Crystal; Theory; Ideal work of adhesion [J m-2]
junction with 3 atomic layers of ZnS sandwiched between Ca and Ge(110); DFT (PBEsol); 1.15